Simulation summary

| Compound | Symmetry | Method | Remark | Result |
|---|---|---|---|---|
| SiSn | No. 115 | optPBE-vdW | - | unit cell volume 224.3 Å³; number of atoms in the cell 8 |
| CsSr3PtI5 | No. 47 | rev-vdW-DF2 | - | unit cell volume (Z = 1) 445.6 Å³; volume per atom 44.56 Å³ |
| IrWO5 | Pm | PET-MAD-S 1.6 (machine-learned potential) | - | unit cell volume 91.00 Å³; number of formula units Z 1 |
| Na2NiO2 | No. 139 | PET-OMat-S (machine-learned potential) | not the ground state | conventional cell volume (10 atoms) 144.8 Å³ |
| W6MoCr | No. 123 | r2SCAN | - | conventional cell volume (Z = 1) 123.0 Å³ |
| HgIn4S6 | No. 12 | r²SCAN+rVV10 | - | volume of the conventional unit cell (22 atoms) 482.0 Å³ |
| AgIn | No. 51 | PET-OMAD-S (machine-learned potential) | - | conventional cell volume (4 atoms) 79.06 Å³; volume per atom 19.77 Å³ |
| CdGaAlTe4 | No. 82 | HSE06 | - | volume of the unit cell (14 atoms) 460.7 Å³ |
| In3B2P4Sb | No. 160 | r2SCAN | - | volume of the conventional unit cell (hexagonal axes) 617.6 Å³; number of formula units Z 3; volume per atom 20.59 Å³ |
| Ga2TeSe | No. 160 | PBEsol+D3 | - | unit cell volume (hexagonal axes) 316.9 Å³; number of atoms in the cell 12 |
| Cu3TaS3Te | R3m | r2SCAN | - | unit-cell volume (hexagonal axes) 529.8 Å³; number of formula units Z 3 |
| PbSnTi2O6 | P4/mmm | r2SCAN | - | cell volume (10 atoms) 121.4 Å³ |
| MnFe7N | I-4m2 | r2SCAN | - | volume of the unit cell (18 atoms) 206.5 Å³ |
| ScSb3S6 | Pnma | r²SCAN+rVV10 | - | conventional cell volume 945.6 Å³; number of atoms in the cell 40; volume per atom 23.64 Å³ |
| AlSF | No. 156 | r²SCAN+rVV10 | - | unit cell volume (3 atoms) 56.74 Å³ |
| Ta2B | I4/mcm | r2SCAN | - | unit-cell volume 163.0 Å³; number of formula units Z 4 |
| Ga2SiTe | No. 122 | MS-PBEl | - | volume of the unit cell (16 atoms) 416.8 Å³ |
| Hf2NSe | No. 25 | PBE | - | conventional cell volume (4 atoms) 64.00 Å³; volume per atom 16.00 Å³ |
| barium | No. 63 | r²SCAN+D3(BJ)-ATM | - | volume of the conventional unit cell (4 atoms) 250.6 Å³ |
| LiAgGa2Te4 | No. 82 | PBEsol | - | unit cell volume 472.3 Å³; number of formula units Z 2; volume per atom 29.52 Å³ |
| CaLa2Sb2 | I4/mmm | r²SCAN+rVV10 | - | cell volume V 387.7 Å³; number of atoms in the cell 10; volume per atom 38.77 Å³ |
| SnWO5 | No. 6 | PBEsol | - | unit-cell volume (Z = 1) 95.49 Å³; volume per atom 13.64 Å³ |
| Rb3KZn2Sn2 | No. 6 | PBEsol | - | conventional cell volume 296.8 Å³; number of formula units Z 1; volume per atom 37.10 Å³ |
| BaAg4As2 | R-3m | PET-OMat-S (machine-learned potential) | - | volume of the conventional unit cell (hexagonal axes) 474.0 Å³; number of formula units Z 3 |